DFT results

AgAl₅ (space group No. 47)
functional: SCAN
unit cell volume: 96.99 Å³
number of atoms in the cell: 6